{"formula": "Ca2SnN2", "sg": "Cmce", "xc": "r²SCAN", "R(450 nm) [%]": 28, "R(550 nm) [%]": 23, "R(633 nm) [%]": 20, "R(650 nm) [%]": 20}
{"formula": "tetragonal hafnium titanium silver nitride HfTi2AgN", "sg": "P4/mmm", "xc": "r²SCAN", "R(450 nm) [%]": 55, "R(550 nm) [%]": 49, "R(633 nm) [%]": 51, "R(650 nm) [%]": 52}
{"formula": "tetragonal barium nickel oxide Ba2NiO4", "sg": "I4/mmm", "xc": "r²SCAN+U", "R(450 nm) [%]": 17, "R(550 nm) [%]": 22, "R(633 nm) [%]": 24, "R(650 nm) [%]": 24}
{"formula": "ZnGaAl4", "sg": "Cmcm", "xc": "r²SCAN", "R(450 nm) [%]": 88, "R(550 nm) [%]": 85, "R(633 nm) [%]": 85, "R(650 nm) [%]": 85}
{"formula": "L12 ZnPt3", "sg": "Pm-3m", "xc": "r²SCAN", "R(450 nm) [%]": 62, "R(550 nm) [%]": 70, "R(633 nm) [%]": 62, "R(650 nm) [%]": 63}
{"formula": "monoclinic intermetallic Ag8In2Sn", "sg": "C2/m", "xc": "r²SCAN", "R(450 nm) [%]": 69, "R(550 nm) [%]": 73, "R(633 nm) [%]": 75, "R(650 nm) [%]": 75}
{"formula": "tetragonal intermetallic Ca5Mg4Rh4", "sg": "I4/m", "xc": "r²SCAN", "R(450 nm) [%]": 56, "R(550 nm) [%]": 57, "R(633 nm) [%]": 59, "R(650 nm) [%]": 59}
{"formula": "cubic intermetallic MgHfRhIr", "sg": "F-43m", "xc": "r²SCAN", "R(450 nm) [%]": 36, "R(550 nm) [%]": 48, "R(633 nm) [%]": 59, "R(650 nm) [%]": 62}
{"formula": "monoclinic ZnN2H6Cl", "sg": "C2/c", "xc": "r²SCAN+rVV10", "R(450 nm) [%]": 5, "R(550 nm) [%]": 5, "R(633 nm) [%]": 5, "R(650 nm) [%]": 6}
{"formula": "tetragonal titanium molybdenum boride TiMo2B2", "sg": "P4/mbm", "xc": "r²SCAN", "R(450 nm) [%]": 51, "R(550 nm) [%]": 56, "R(633 nm) [%]": 57, "R(650 nm) [%]": 57}
{"formula": "tetragonal intermetallic LaPd2Al2", "sg": "I4/mmm", "xc": "r²SCAN", "R(450 nm) [%]": 44, "R(550 nm) [%]": 54, "R(633 nm) [%]": 63, "R(650 nm) [%]": 65}
{"formula": "cubic intermetallic PtInSn", "sg": "F-43m", "xc": "r²SCAN", "R(450 nm) [%]": 56, "R(550 nm) [%]": 49, "R(633 nm) [%]": 48, "R(650 nm) [%]": 50}
{"formula": "Y3Zr4", "sg": "P63/m", "xc": "r²SCAN", "R(450 nm) [%]": 59, "R(550 nm) [%]": 57, "R(633 nm) [%]": 59, "R(650 nm) [%]": 59}
{"formula": "Sc5PtAg4", "sg": "P4/mmm", "xc": "r²SCAN", "R(450 nm) [%]": 33, "R(550 nm) [%]": 34, "R(633 nm) [%]": 47, "R(650 nm) [%]": 50}
{"formula": "La6Zn5Sn", "sg": "Cmmm", "xc": "r²SCAN", "R(450 nm) [%]": 53, "R(550 nm) [%]": 61, "R(633 nm) [%]": 60, "R(650 nm) [%]": 60}
{"formula": "TiP-type HfP", "sg": "P63/mmc", "xc": "r²SCAN", "R(450 nm) [%]": 43, "R(550 nm) [%]": 52, "R(633 nm) [%]": 54, "R(650 nm) [%]": 55}
{"formula": "rhombohedral intermetallic Fe6CoPd", "sg": "R-3m", "xc": "r²SCAN", "R(450 nm) [%]": 52, "R(550 nm) [%]": 59, "R(633 nm) [%]": 58, "R(650 nm) [%]": 58}
{"formula": "orthorhombic intermetallic CaAl", "sg": "Pmmn", "xc": "r²SCAN", "R(450 nm) [%]": 55, "R(550 nm) [%]": 57, "R(633 nm) [%]": 59, "R(650 nm) [%]": 59}
{"formula": "orthorhombic strontium zirconium selenide SrZr2Se4", "sg": "Cmcm", "xc": "r²SCAN+rVV10", "R(450 nm) [%]": 29, "R(550 nm) [%]": 28, "R(633 nm) [%]": 29, "R(650 nm) [%]": 29}
{"formula": "tetragonal intermetallic Sr2Zn4In3Al", "sg": "P-4m2", "xc": "r²SCAN", "R(450 nm) [%]": 54, "R(550 nm) [%]": 59, "R(633 nm) [%]": 55, "R(650 nm) [%]": 54}
{"formula": "orthorhombic intermetallic Ca2Au3Sn", "sg": "Pmm2", "xc": "r²SCAN", "R(450 nm) [%]": 52, "R(550 nm) [%]": 47, "R(633 nm) [%]": 47, "R(650 nm) [%]": 48}
{"formula": "orthorhombic intermetallic VWMo4", "sg": "Cmmm", "xc": "r²SCAN", "R(450 nm) [%]": 57, "R(550 nm) [%]": 57, "R(633 nm) [%]": 59, "R(650 nm) [%]": 59}
{"formula": "tetragonal intermetallic VZn3", "sg": "P4/mmm", "xc": "r²SCAN", "R(450 nm) [%]": 45, "R(550 nm) [%]": 54, "R(633 nm) [%]": 53, "R(650 nm) [%]": 53}
{"formula": "tetragonal titanium rhodium phosphide Ti3RhP2", "sg": "P-4m2", "xc": "r²SCAN", "R(450 nm) [%]": 53, "R(550 nm) [%]": 57, "R(633 nm) [%]": 56, "R(650 nm) [%]": 58}
{"formula": "orthorhombic strontium indium aluminum silicide Sr3InAlSi2", "sg": "Imm2", "xc": "r²SCAN", "R(450 nm) [%]": 44, "R(550 nm) [%]": 44, "R(633 nm) [%]": 39, "R(650 nm) [%]": 39}
{"formula": "orthorhombic intermetallic CaAg5In7", "sg": "Imm2", "xc": "r²SCAN", "R(450 nm) [%]": 73, "R(550 nm) [%]": 74, "R(633 nm) [%]": 75, "R(650 nm) [%]": 76}
{"formula": "hexagonal intermetallic HfTiSn", "sg": "P6_3/mmc", "xc": "r²SCAN", "R(450 nm) [%]": 50, "R(550 nm) [%]": 48, "R(633 nm) [%]": 49, "R(650 nm) [%]": 49}
{"formula": "tetragonal iron silicide Fe5Si", "sg": "P4/mmm", "xc": "r²SCAN", "R(450 nm) [%]": 52, "R(550 nm) [%]": 54, "R(633 nm) [%]": 58, "R(650 nm) [%]": 59}
{"formula": "tetragonal intermetallic CoPt4Be", "sg": "P4/mmm", "xc": "r²SCAN", "R(450 nm) [%]": 62, "R(550 nm) [%]": 66, "R(633 nm) [%]": 69, "R(650 nm) [%]": 69}
{"formula": "USb", "sg": "R-3m", "xc": "r²SCAN+rVV10", "R(450 nm) [%]": 38, "R(550 nm) [%]": 36, "R(633 nm) [%]": 38, "R(650 nm) [%]": 38}
{"formula": "Nb2Ge", "sg": "I4/mmm", "xc": "r²SCAN", "R(450 nm) [%]": 47, "R(550 nm) [%]": 55, "R(633 nm) [%]": 58, "R(650 nm) [%]": 58}
{"formula": "orthorhombic palladium gold antimonide Pd6Au5Sb", "sg": "Immm", "xc": "r²SCAN", "R(450 nm) [%]": 51, "R(550 nm) [%]": 58, "R(633 nm) [%]": 63, "R(650 nm) [%]": 64}